Simulation summary

| Crystal | Symmetry | System | Theory | Remark | Result |
|---|---|---|---|---|---|
| IGZO | R3m, rhombohedral | temperature: 300 K | DFT (r2SCAN) | - | lattice thermal conductivity along the a axis 25 W/(m K); LTC along the b-axis 25 W/(m K); lattice thermal conductivity κl in the c direction 17 W/(m K) |
| MgZrPt2Bi2 | I-42d | at 300 K | DFT (r2SCAN) | metallic, and in good metals electrons carry most of the heat; the lattice part leaves out scattering by electrons, so may be too high | phonon thermal conductivity (κph) 4.8 W/(m K); lattice thermal conductivity without isotope scattering 4.9 W/(m K); polycrystalline lattice thermal conductivity (100 nm grain size) 2.8 W/(m K); thermal diffusivity α (lattice only) 2.8 mm²/s; volumetric specific heat at constant volume 1.75 MJ/(m³ K); specific-heat-weighted anharmonic phonon linewidth in percent of frequency 0.84 |
| BaGa2Te4 | Cccm | at 600 K | r2SCAN+rVV10 | - | lattice thermal conductivity along the a axis 1.3 W/(m K); LTC along the b-axis 0.76 W/(m K); lattice thermal conductivity κl in the c direction 0.63 W/(m K) |
| Cs2Ni3S4 | P63/mmc, hexagonal | temperature: 300 K | r2SCAN+rVV10 | - | lattice thermal conductivity along the a axis 4.4 W/(m K); LTC along the b-axis 4.4 W/(m K); lattice thermal conductivity κl in the c direction 0.77 W/(m K) |